r2SCAN+rVV10 with HSE06 band edges predicts that a CaI2/Sb2Te3 van der Waals heterostructure has a conduction band discontinuity ΔEc (positive if higher in CaI2) of 1.99 eV.
r2SCAN+rVV10 with HSE06 band edges predicts that a Mo0.5W0.5S2/HfSeS van der Waals heterostructure has a conduction band discontinuity ΔEc (positive if higher in Mo0.5W0.5S2) of 0.699 eV.
r2SCAN+rVV10 with HSE06 band edges gives Mo0.25W0.75S2 on HfS2 a conduction band discontinuity ΔEc (positive if higher in Mo0.25W0.75S2) of 0.933 eV.
r2SCAN+rVV10 with HSE06 band edges predicts that a WS2/CdPSe3 van der Waals heterostructure has a conduction band discontinuity ΔEc (positive if higher in WS2) of 0.0598 eV.
r2SCAN+rVV10 with HSE06 band edges predicts that a HfSSe/ZrSSe van der Waals heterostructure has a conduction band discontinuity ΔEc (positive if higher in HfSSe) of 0.152 eV.
r2SCAN+rVV10 with HSE06 band edges predicts that a BiI3/MoS2 van der Waals heterostructure has a conduction band discontinuity ΔEc (positive if higher in BiI3) of -0.494 eV.
r2SCAN+rVV10 with HSE06 band edges gives a WTeS/WSSe van der Waals heterostructure a conduction band discontinuity ΔEc (positive if higher in WTeS) of -1.025 eV.
r2SCAN+rVV10 with HSE06 band edges predicts that a PtSSe/WSeTe van der Waals heterostructure has a conduction band discontinuity ΔEc (positive if higher in PtSSe) of -0.621 eV.